Calculations on NaO [P42/mnm, no. 136] with HSE06 yield a unit-cell volume of 121.9 Å³, a number of atoms in the cell of 8 and a volume per atom of 15.23 Å³. With MACE-MPA-0 (machine-learned potential), we obtain for Li2CdNb2O7 [I4/mmm, no. 139] a unit cell volume (Z = 2) of 295.8 Å³. Calculations on SnGeS2 [Pmn21, no. 31] with rev-vdW-DF2 yield a unit cell volume of 181.4 Å³, a number of formula units Z of 2 and a volume per atom of 22.67 Å³. With r2SCAN, we obtain for Sn4ZnPbS2Te4 [Cm, no. 8] a unit cell volume (24 atoms) of 757.5 Å³ and a volume per atom of 31.56 Å³. Calculations on Pd6Ga2B [Fm-3m, no. 225] with r2SCAN yield a unit cell volume (Z = 4) of 510.1 Å³. With PBE, we obtain for GePb2 [I-4m2, no. 119] a unit cell volume (12 atoms) of 442.3 Å³ and a volume per atom of 36.85 Å³. Calculations on EuRhAl4Ge2 [P4/mmm] with PBEsol yield a unit cell volume of 145.6 Å³, a number of atoms in the cell of 8 and a volume per atom of 18.20 Å³. With LDA, we obtain for rock-salt YS [Fm-3m, no. 225] a volume of the conventional unit cell of 159.3 Å³ and a number of formula units Z of 4.